Calculated properties

We ran r2SCAN meta-GGA on Mn3Ta2V [P4/mmm] and found that its states at Fermi level with spin-orbit coupling is 0.24 per eV per atom and its cohesive energy with spin-orbit coupling is 5.00 eV/atom.
When Ni3Sb/β-Ga2O3(100) is calculated with r2SCAN with HSE06 band edges (remark: this method failed its lab check), the electron barrier is 0.89 eV and the hole barrier is 3.30 eV.
We ran DFT (PBEsol) on Ba2Cl2Te [P-3m1] and found that its energy of formation is -2.30 eV per atom.
When Fm-3m VN(100) on R-3c AlF3(11-20) is calculated with r2SCAN+rVV10, the shortest distance across is 1.94 Å and the interface dipole is -2.42 eV.
We ran r2SCAN meta-GGA on CeEu3O6 [R-3] and found that its theoretical whole band gap of the insulating spin is 2.89 eV.
We ran r2SCAN+rVV10 on Y6GeTe3S2 [C2/m] and found that its electrons per atom (filled shells, Y 4d) is 2.1, its electrons per atom (filled shells, Ge 4s) is 1.3, its band centre from the Fermi level (filled shells, Ge 4s) is -8.75 eV, its electrons per atom (filled shells, Ge 4p) is 3.2, its band centre from the Fermi level (filled shells, Ge 4p) is -2.24 eV and its electrons per atom (filled shells, Te 5s) is 1.6.
When MnTi3 [P4/mmm] is calculated with r2SCAN meta-GGA, the interband ε2 (3 eV) is 23 and the interband ε2 (5 eV) is 8.6.
When Hf3InN5 [P63/mmc] is calculated with r2SCAN meta-GGA, the net moment is 0.00 μB per atom.